DFT results

V₆Mn₅Si (space group Immm, orthorhombic) by r2SCAN => volume of the conventional unit cell (24 atoms) 319.2 Å³
ScNiSn (space group F4̄3m, cubic) by r2SCAN => volume of the conventional unit cell (12 atoms) 231.3 Å³